Computed values

crystal & space group & system & theory & remark & result \\
\hline
CFe$_2$P$_2$Y$_2$ & C2/m & - & r²SCAN & - & Fermi-level density of states 0.49 per eV per atom \\
Ni$_2$RhSc$_3$Sn$_3$ & P-62m & (10-10) surface, outermost layer a half-occupied layer of ScRhSn, subsurface Sn & r²SCAN & - & workfunction 4.18 eV \\
Cs$_3$F$_2$O$_3$P & Fmm2 & - & r²SCAN & - & NN P–O separation 1.51 Å; NN P–F separation 1.66 Å; NN Cs–F separation 2.88 Å \\
Ni$_6$TaW & Pmm2 & - & r²SCAN & - & Ta 5d contribution to N(E$_F$) in states per eV per Ta atom 0.38; W 5d contribution to N(E$_F$) in states per eV per W atom 0.87; Ni 3d contribution to N(E$_F$) in states per eV per Ni atom 0.43 \\
Ge$_2$LaRu$_2$Sr & P4mm & +4.5% [100]/[001] shear strain & LDA & - & DOS within ~0.2 eV of E$_F$ 0.726 states/eV per atom; E$_{strain}$ 3.128 meV atom⁻¹; τ$_{shear}$ 1.034 GPa \\
Cl$_2$I$_4$NpRb$_2$ & C2/m & - & HSE & - & theoretical bandgap energy 2.28 eV \\
As$_2$Ca$_2$Pd$_5$ & P4/mmm & - & r²SCAN & - & NN Pd–As separation 2.45 Å; NN Ca–Pd separation 2.92 Å; first-neighbor distance r(Pd–Pd) 2.92 Å \\
O$_9$Sr$_3$W$_2$ & C2/c & W-on-Sr antisite defect (W$_{Sr}$), Wyckoff position 4e at (0, 0.24, 0.25) & r2SCAN with HSE06 band edges & further charges may be stable & no. of unpaired e⁻ (charge +4) 0.00; no. of unpaired e⁻ (charge +3) 1 \\
ordered K$_{1.5}$Na$_{0.5}$PuO$_3$ & C2/c & - & r²SCAN & - & formation energy relative to the convex hull 0.0 meV atom⁻¹; crystal binding energy relative to isolated atoms 4.84 eV per atom; calculated density 6.12 g cm⁻³; E$_{form}$ (SOC) -2.597 eV per atom \\
ScNiIr & Imma & - & r²SCAN & - & optical reflectivity R at 450 nm 62 %; optical reflectivity R at 550 nm 64 %; optical reflectivity R at 633 nm 65 %; optical reflectivity R at 650 nm 64 % \\
CN & Pnnm & pressurized to 16 GPa & WC & - & theoretical direct band gap 4.806 eV \\
C$_6$K & P6/mmm & - & r²SCAN & - & shear modulus 74 GPa; Young's modulus 183 GPa \\